{"compound": "Cd₀.₁₈₇₅Mg₀.₈₁₂₅S₀.₃₁₂₅Te₀.₆₈₇₅/GaSb heterostructure on GaSb(110)", "method": "HSE06 with spin–orbit coupling", "VBO (Cd₀.₁₈₇₅Mg₀.₈₁₂₅S₀.₃₁₂₅Te₀.₆₈₇₅ relative to GaSb) [eV]": -1.495, "calculated band gap of Cd₀.₁₈₇₅Mg₀.₈₁₂₅S₀.₃₁₂₅Te₀.₆₈₇₅ [eV]": 2.420, "calculated band gap of GaSb [eV]": 0.593}
{"compound": "Zr3TiN", "space_group": "C2/m", "system": "(110) surface, ending in half a plane of N over Ti and, on the other side, ending in half a plane of N over Zr", "method": "r²SCAN", "γ_avg [J/m2]": 2.00, "mean direction-averaged surface stress (tensile positive) [N/m]": 1.1}
{"compound": "Li-Ag-Al compound Li₂AgAl₂", "space_group": "R3̄m", "method": "r²SCAN", "imaginary part of the dielectric constant due to interband transitions at 0.5 eV": 9.5, "imaginary part of the dielectric constant due to interband transitions at 0.75 eV": 4.2, "imaginary part of the dielectric constant due to interband transitions at 1 eV": 4.8, "imaginary part of the dielectric constant due to interband transitions at 1.25 eV": 6.9, "imaginary part of the dielectric constant due to interband transitions at 1.5 eV": 10, "imaginary part of the dielectric constant due to interband transitions at 2 eV": 25}
{"compound": "Ca2Ag2Al", "space_group": "Immm", "method": "r²SCAN", "lowest q = 0 optical phonon frequency ν_opt (minus sign if imaginary) [cm⁻¹]": 86.79}
{"compound": "Ti-Mo-Cu compound Ti₆MoCu", "space_group": "I4/mmm", "method": "PBEsol", "remark": "doubtful: it relaxed to a cell whose proportions differ from the given one's by over 8%", "DOS within ~0.4 eV of E_F [states/eV per atom]": 1.240}
{"compound": "cobalt palladium nickel nitride (CoPdNi₂N)", "space_group": "P4/mmm", "method": "MACE-MPA-0 (machine-learned potential)", "ΔH_f [eV/atom]": 0.0}
{"compound": "Pd-Ag compound Pd₃Ag", "space_group": "I4/mmm", "method": "r²SCAN", "4d orbital population per Pd atom (occupied states)": 9.4, "E_F-referenced center of mass of the occupied Pd 4d partial DOS [eV]": -2.23, "4d orbital population per Ag atom (occupied states)": 9.8, "E_F-referenced center of mass of the occupied Ag 4d partial DOS [eV]": -4.15}
{"compound": "chalcopyrite zinc silicon diarsenide(001) surface", "space_group": "I4̄2d", "system": "half a plane of As termination above ZnSi", "method": "r²SCAN", "As surface-atom displacement along the outward normal, referenced to the slab center [Å]": 0.12}
{"compound": "Sr2InGa7", "space_group": "P-4m2", "method": "r²SCAN", "density of states at the Fermi level [per eV per atom]": 0.23}
{"compound": "zirconium zinc silicide (Zr₂ZnSi₂)", "space_group": "C2/m", "method": "r²SCAN", "Zr 4d projected DOS at the Fermi level (states/eV per Zr atom)": 0.48, "Zn 3d projected DOS at the Fermi level (states/eV per Zn atom)": 0.010, "Si 3p projected DOS at the Fermi level (states/eV per Si atom)": 0.065}
{"compound": "La3Mg4Ir4", "space_group": "Immm", "method": "r²SCAN", "hyperbolic spectral bandwidth Δ(ħω) [eV]": 0.00, "mean ε2 over 800–2500 nm (interband only, no Drude term)": 34}
{"compound": "BePd/Ga₂AsP(110) stack", "method": "r²SCAN", "energy per unit interface area [J/m2]": 0.97}
{"compound": "diyttrium tritelluride", "space_group": "R3̄m", "system": "substitutional F on the Te site (F(Te)), 6c site (0, 0, 0.22), most favorable growth conditions for this defect", "method": "r²SCAN+rVV10 with HSE06 band edges", "remark": "further charges may be stable", "formation energy (charge +1, Fermi level at VBM) [eV]": 0.45, "formation energy (charge 0, Fermi level at VBM) [eV]": 1.93}
{"compound": "Cr₄GeSe₈", "space_group": "F4̄3m", "method": "r²SCAN", "remark": "without LO-TO splitting", "highest-frequency Γ mode without LO–TO splitting [cm⁻¹]": 291}
{"compound": "Na-Pd-Sn compound NaPd₃Sn₂", "space_group": "P6mm", "method": "r²SCAN", "imaginary part of the dielectric constant due to interband transitions at 0.5 eV": 24, "imaginary part of the dielectric constant due to interband transitions at 0.75 eV": 24, "imaginary part of the dielectric constant due to interband transitions at 1 eV": 28, "imaginary part of the dielectric constant due to interband transitions at 1.25 eV": 31, "imaginary part of the dielectric constant due to interband transitions at 1.5 eV": 24, "imaginary part of the dielectric constant due to interband transitions at 2 eV": 13}
{"compound": "zinc tetraphosphide", "space_group": "P4₁2₁2", "system": "hole transport", "method": "HSE06 with spin–orbit coupling", "S (900 K, doping 1e+18 cm⁻³) [μV K⁻¹]": 789, "S (900 K, doping 1e+19 cm⁻³) [μV K⁻¹]": 593, "S (900 K, doping 1e+20 cm⁻³) [μV K⁻¹]": 395, "S (900 K, doping 1e+21 cm⁻³) [μV K⁻¹]": 194}
{"compound": "brownmillerite-type Sr₂Co₂O₅", "space_group": "Ima2", "system": "neutral Sr vacancy defect (v(Sr)), Sr-rich", "method": "r²SCAN+U", "ΔE_f without atomic relaxation [eV]": 9.19}
{"compound": "tin tungsten oxide (Sn₈W₈O₃₃)", "space_group": "P1", "method": "r²SCAN+U", "bulk modulus B [GPa]": 79}
{"compound": "cadmium mercury zinc sulfide (Cd₃Hg₂Zn₃S₈)", "space_group": "P3m1", "system": "ε_biax = -3% in the (0001) plane", "method": "PBEsol", "strain energy [meV atom⁻¹]": 13.41, "average in-plane stress (σ_xx + σ_yy)/2 (tensile > 0) [GPa]": -3.215}
{"compound": "YNbON₂", "space_group": "P1", "method": "r²SCAN", "4d orbital population per Y atom (occupied states)": 1.2, "band center ε_4d − E_VBM of occupied Y states [eV]": -2.95, "4d orbital population per Nb atom (occupied states)": 2.8, "band center ε_4d − E_VBM of occupied Nb states [eV]": -3.59, "2p orbital population per O atom (occupied states)": 4.9, "band center ε_2p − E_VBM of occupied O states [eV]": -3.49}
{"compound": "cesium actinium scandium selenide (Cs₂AcScSe₄)", "space_group": "P2/m", "method": "r²SCAN+rVV10 shifted to the HSE06 gap", "refractive index along c* at a wavelength of 589 nm": 2.38, "real part of the refractive index for E ∥ b at 589 nm": 2.51, "refractive index n_a at 589 nm": 2.54}
{"compound": "Hf5Si3 on InGaAs2(001)", "method": "r²SCAN with HSE06 band edges", "remark": "this method failed its lab check", "electron barrier height [eV]": -0.05, "hole barrier height [eV]": 0.57}
{"compound": "CsCaErCl6", "space_group": "P312", "method": "r²SCAN+rVV10", "remark": "4f levels left out", "calculated band-gap energy [eV]": 6.2}
{"compound": "copper mercury ruthenium selenide (Cu₂HgRuSe₄)", "space_group": "P2₁/c", "method": "r²SCAN+rVV10", "magnetic moment per atom [μB/atom]": 0.0}
{"compound": "CaNdNiTaO₆", "space_group": "Pc", "method": "r²SCAN+U", "remark": "without LO-TO splitting", "highest-frequency Γ mode without LO–TO splitting [cm⁻¹]": 778}
{"compound": "chromium molybdenum telluride (CrMoTe₄)", "space_group": "P1", "method": "r²SCAN+rVV10", "logarithmic derivative of the magnetic moment with respect to volume": 1.00, "bulk modulus B [GPa]": 29.8}
{"compound": "amorphous Sn45Al28In27 oxide", "method": "r²SCAN+rVV10", "remark": "a learned potential made the glass; this method failed its lab check; its conductivities tend to be low", "thermal conductivity at room temperature from Allen-Feldman theory [W/mK]": 0.813, "heat diffusivity at room temperature [mm²/s]": 0.330}
{"compound": "Cu5FeSc6O13", "space_group": "P-6m2", "method": "r²SCAN+U", "shear modulus of elasticity [GPa]": 49, "Young's modulus [GPa]": 132}
{"compound": "C₆H₈CaO₇", "space_group": "C2/m", "method": "r²SCAN+rVV10", "remark": "elastically unstable", "elastic tensor component C46 [GPa]": 4.6}
{"compound": "calcium nickel oxide (Ca₃Ni₂O₆)", "space_group": "I4/mmm", "method": "r²SCAN+U", "magnetic moment per atom [μB/atom]": 0.0}
{"compound": "yttrium tungsten oxide (Y₆WO₁₂)", "space_group": "R3̄", "system": "O vacancy defect (v(O)), 18f position, fractional coordinates 0.03, 0.22, 0.4, synthesis conditions most favouring the defect", "method": "r²SCAN with HSE06 band edges", "remark": "further charges may be stable", "formation energy for E_F in the middle of the band gap [eV]": -0.15}
{"compound": "molybdenum technetium oxide (Mo₃TcO₁₂)", "space_group": "P1", "method": "r²SCAN+U", "ΔH_f [eV/atom]": -1.8}